Crystal  Space group  Functional  Remark  Result
K2LuTe2Cl  P63/mmc  r²SCAN+rVV10  -  conventional cell volume 394.6 Å³; number of atoms in the cell 12
LaBiO2S  P21/m  r²SCAN+D4  -  conventional cell volume (10 atoms) 201.1 Å³
SbSBr  Pnma  r²SCAN+rVV10  -  conventional cell volume 321.5 Å³; number of formula units Z 4
HfNbCS  P-6m2  r²SCAN  -  conventional cell volume (Z = 2) 113.9 Å³
Ag2ZnSiO4  Pc  HSE06  -  conventional cell volume (16 atoms) 211.1 Å³
Cd3ZnSe3Te  Cm  Stillinger-Weber (force field)  -  conventional cell volume 445.5 Å³; number of formula units Z 2
CaSn2Sb2 (calcium tin antimonide)  Cmcm  r²SCAN+rVV10  -  conventional cell volume (20 atoms) 561.4 Å³
UO2  Fm-3m  MACE-MPA-0 (a learned potential that was trained on PBE), at its own relaxed structure and not DFT's  -  conventional cell volume (12 atoms) 158.3 Å³
Ni2TeS3  R-3m  r²SCAN+rVV10  -  conventional cell volume (hexagonal axes) 662.4 Å³; number of formula units Z 6
V-Co compound V2Co  I4/mcm  rVV10  -  conventional cell volume (12 atoms) 153.7 Å³
Sr2Li2AsPO8  Amm2  r²SCAN  -  conventional cell volume 381.3 Å³; number of formula units Z 2
AlIn2GaAs4 (aluminum indium gallium arsenide)  P-42m  GGA-PBEsol  -  conventional cell volume 202.9 Å³; number of formula units Z 1; volume per atom 25.37 Å³
CaThF6 (calcium thorium fluoride)  Fm-3m  GGA-PBEsol  -  conventional cell volume (Z = 4) 715.6 Å³
Nb-Co compound Nb2Co7  C2/m  r²SCAN  doubtful  conventional cell volume (18 atoms) 220.8 Å³
ZrNi2P2 (zirconium nickel phosphide)  I4/mmm  optB86b-vdW  -  conventional cell volume (Z = 2) 130.1 Å³
Mn-Fe-In compound Mn2Fe3In3  Pmmm  MACE-MPA-0 (machine-learned potential)  -  conventional cell volume (8 atoms) 125.4 Å³
Ba-Hg-Bi compound Ba2HgBi2  Cmc21  r²SCAN+rVV10  -  conventional cell volume (20 atoms) 781.0 Å³
VWCN  P3m1  r²SCAN  -  conventional cell volume (Z = 1) 38.30 Å³; volume per atom 9.576 Å³
In3GaAs2Sb2  Cm  HSE06  -  conventional cell volume 481.0 Å³; number of atoms in the cell 16
Th3Mn2Co2Si4 (thorium manganese cobalt silicide)  Immm  r²SCAN  -  conventional cell volume (22 atoms) 407.9 Å³
Mn-Ni compound MnNi4  Immm  r²SCAN  -  conventional cell volume (Z = 2) 111.7 Å³
Sc-Ir compound Sc3Ir  Pnma  r²SCAN  -  conventional cell volume 342.2 Å³; number of formula units Z 4
Al4SbAs3  Amm2  GGA-PBEsol  -  conventional cell volume 391.4 Å³; number of formula units Z 2
Zr-Ta compound ZrTa  Cmmm  r²SCAN+D3(BJ)-ATM+SOC  -  conventional cell volume (Z = 2) 79.58 Å³; volume per atom 19.89 Å³